{"compound": "LaRuGe", "space_group": "No. 129", "method": "PET-OMAD-S (machine-learned potential)", "cell volume (Z = 2) [Å³]": 129.2}
{"compound": "SrCdAsCl", "space_group": "Pmm2", "method": "SevenNet-l3i5+D3(BJ) (machine-learned potential)", "remark": "doubtful", "conventional cell volume [Å³]": 101.7, "number of atoms in the cell": 4}